Calculated properties

Formula & Symmetry & Theory & Result \\
\hline
ZnPd$_9$Sc$_2$ & No. 123 & r2SCAN & imaginary part of the interband dielectric function at 0.5 eV 78; imaginary part of the interband dielectric function at 0.75 eV 38; imaginary part of the interband dielectric function at 1 eV 20; imaginary part of the interband dielectric function at 1.25 eV 15; imaginary part of the interband dielectric function at 1.5 eV 15; imaginary part of the interband dielectric function at 2 eV 21 \\
YAsS & No. 62 & r2SCAN & imaginary part of the interband dielectric function at 0.5 eV 21; imaginary part of the interband dielectric function at 0.75 eV 23; imaginary part of the interband dielectric function at 1 eV 20; imaginary part of the interband dielectric function at 1.25 eV 17; imaginary part of the interband dielectric function at 1.5 eV 17; imaginary part of the interband dielectric function at 2 eV 17 \\
Zn$_5$Ca$_6$Ge & No. 65 & r2SCAN & imaginary part of the interband dielectric function at 3 eV 6.1; imaginary part of the interband dielectric function at 5 eV 4.3 \\
GaRh$_2$Y$_3$ & No. 123 & r2SCAN & imaginary part of the interband dielectric function at 0.5 eV 55; imaginary part of the interband dielectric function at 0.75 eV 48; imaginary part of the interband dielectric function at 1 eV 42; imaginary part of the interband dielectric function at 1.25 eV 27; imaginary part of the interband dielectric function at 1.5 eV 19; imaginary part of the interband dielectric function at 2 eV 12 \\
Sc$_6$SbP$_2$S$_3$ & No. 12 & r2SCAN & imaginary part of the interband dielectric function at 3 eV 8.8; imaginary part of the interband dielectric function at 5 eV 7.4 \\
Au$_4$Rh & No. 87 & r2SCAN & imaginary part of the interband dielectric function at 3 eV 13; imaginary part of the interband dielectric function at 5 eV 5.5 \\
Zn$_3$Ta$_2$Ge & No. 194 & r2SCAN & imaginary part of the interband dielectric function at 0.5 eV 35; imaginary part of the interband dielectric function at 0.75 eV 35; imaginary part of the interband dielectric function at 1 eV 38; imaginary part of the interband dielectric function at 1.25 eV 34; imaginary part of the interband dielectric function at 1.5 eV 25; imaginary part of the interband dielectric function at 2 eV 24 \\
Pt$_3$Fe & No. 65 & r2SCAN & imaginary part of the interband dielectric function at 0.5 eV 71; imaginary part of the interband dielectric function at 0.75 eV 56; imaginary part of the interband dielectric function at 1 eV 48; imaginary part of the interband dielectric function at 1.25 eV 47; imaginary part of the interband dielectric function at 1.5 eV 37; imaginary part of the interband dielectric function at 2 eV 25 \\
AlRuY & No. 62 & r2SCAN & imaginary part of the interband dielectric function at 0.5 eV 67; imaginary part of the interband dielectric function at 0.75 eV 46; imaginary part of the interband dielectric function at 1 eV 45; imaginary part of the interband dielectric function at 1.25 eV 41; imaginary part of the interband dielectric function at 1.5 eV 37; imaginary part of the interband dielectric function at 2 eV 29 \\
MgCuGa & P-62m & r2SCAN & imaginary part of the interband dielectric function at 3 eV 14; imaginary part of the interband dielectric function at 5 eV 4.2 \\
Mo$_3$TiAs$_4$ & No. 6 & r2SCAN & imaginary part of the interband dielectric function at 0.5 eV 46; imaginary part of the interband dielectric function at 0.75 eV 38; imaginary part of the interband dielectric function at 1 eV 27; imaginary part of the interband dielectric function at 1.25 eV 30; imaginary part of the interband dielectric function at 1.5 eV 28; imaginary part of the interband dielectric function at 2 eV 19 \\
Ga$_4$ScY & No. 71 & r2SCAN & imaginary part of the interband dielectric function at 0.5 eV 14; imaginary part of the interband dielectric function at 0.75 eV 10; imaginary part of the interband dielectric function at 1 eV 9.8; imaginary part of the interband dielectric function at 1.25 eV 12; imaginary part of the interband dielectric function at 1.5 eV 20; imaginary part of the interband dielectric function at 2 eV 17 \\